1. In$_{2}$AuIrMg$_{4}$ (space group P-6m2, no. 187): SG4 cell volume (8 atoms) 158.1 Å³, volume per atom 19.76 Å³
2. Y3PdCu2 (space group P4/mmm): r2SCAN+D3(BJ)+SOC cell volume (6 atoms) 123.6 Å³, volume per atom 20.59 Å³
3. SiC (space group Iba2): r2SCAN cell volume 161.0 Å³, number of atoms in the cell 16, volume per atom 10.06 Å³
4. CuNiLa$_{2}$As$_{2}$ (space group P-6m2, no. 187): r2SCAN cell volume (Z = 1) 126.6 Å³
5. Ag$_{3}$Al (space group Pm-3m, no. 221): TM cell volume (Z = 1) 65.25 Å³
6. AlGa$_{3}$In$_{2}$N$_{6}$ (space group P3m1, no. 156): PBEsol cell volume (Z = 1) 123.2 Å³
7. AlIn$_{3}$AsBi$_{3}$ (space group Pmm2, no. 25): PBEsol cell volume (Z = 1) 268.3 Å³
8. gamma titanium monoaluminide: r2SCAN cell volume (Z = 1) 32.11 Å³
9. C18H8N4O2 (space group C2/m): HSE06+D3 cell volume (Z = 2) 631.0 Å³
10. ZnMgCd$_{4}$Se$_{5}$Te (space group Cm, no. 8): PET-OMat-S (machine-learned potential) cell volume 706.0 Å³, number of atoms in the cell 24
11. sulvanite-type copper tantalum sulfide (space group P-43m, no. 215): PET-OMat-S (machine-learned potential) cell volume 169.1 Å³, number of formula units Z 1
12. KLaZrSnO6 (space group P-421m): MACE-MPA-0+D3(BJ) (machine-learned potential) cell volume (Z = 2) 273.1 Å³, volume per atom 13.66 Å³
13. Ge (space group C2/m): PBEsol cell volume (16 atoms) 380.4 Å³, volume per atom 23.77 Å³
14. Rh$_{7}$Zr (space group Fm-3m, no. 225): r2SCAN cell volume 461.1 Å³, number of atoms in the cell 32
15. Pt$_{2}$Er Laves phase: MS2 cell volume 428.6 Å³, number of formula units Z 8, volume per atom 17.86 Å³
16. Ru3OsP4 (space group Pm): r2SCAN cell volume (Z = 1) 108.5 Å³, volume per atom 13.56 Å³